Computed values

Q: What does r2SCAN+SOC give for ZnAl2O4 spinel?
A: The valence-band Δ_SO is 0.003 eV, the spin-orbit-induced spin splitting in the valence band is 0.00 meV, the valence-band spin-splitting strength α_v is 0.00 eV Å, the energy separation of the spin-split conduction bands is 0.00 meV and the SOC-induced spin-splitting parameter α (conduction band) is 0.00 eV Å.

Task: estimate the r2SCAN+SOC result for Zn2GeSe4 (I-42m).
Answer: valence-band Δ_SO 0.38 eV, spin-orbit-induced spin splitting in the valence band 11 meV, valence-band spin-splitting strength α_v 0.22 eV Å and energy separation of the spin-split conduction bands 0.00 meV

Task: estimate the r2SCAN+SOC result for Ca2TeI2 (R-3m).
Answer: valence-band Δ_SO 0.82 eV, spin-orbit-induced spin splitting in the valence band 0.00 meV, valence-band spin-splitting strength α_v 0.00 eV Å, energy separation of the spin-split conduction bands 0.00 meV and SOC-induced spin-splitting parameter α (conduction band) 0.00 eV Å

Task: estimate the r2SCAN+SOC result for K2YAcSe4 (P2/m).
Answer: valence-band Δ_SO 0.36 eV, spin-orbit-induced spin splitting in the valence band 0.00 meV, valence-band spin-splitting strength α_v 0.00 eV Å, energy separation of the spin-split conduction bands 0.00 meV and SOC-induced spin-splitting parameter α (conduction band) 0.00 eV Å